Simulation summary

formula & space group & theory & result \\
\hline
AlZn$_2$AgO$_4$ & I$\bar{4}$2m & r2SCANh & cell volume V (16 atoms) 192.6 Å³; volume per atom 12.04 Å³ \\
TeO$_2$ (tellurium dioxide) & P2$_1$2$_1$2$_1$ & GGA-PBEsol & unit cell volume (12 atoms) 179.2 Å³; volume per atom 14.94 Å³ \\
CePuP2 & R-3m & r²SCAN & unit cell volume (hexagonal axes) 292.9 Å³; number of atoms in the cell 12 \\
BiCuSrS$_3$ & Cmcm & r²SCAN & volume of the unit cell (Z = 4) 545.1 Å³; volume per atom 22.71 Å³ \\
ScCsS$_2$ & C2/c & HSE06 & volume of the unit cell (Z = 4) 597.8 Å³ \\
CdMnSc$_2$C & P4/mmm & GGA-PBEsol & cell volume V (5 atoms) 78.67 Å³; volume per atom 15.73 Å³ \\
TaScBa$_2$O$_6$ & P4/mmm & AM05 & unit cell volume 138.6 Å³; number of formula units Z 1 \\
beta-lithium aluminate & - & r²SCAN & unit cell volume 160.8 Å³; number of atoms in the cell 16 \\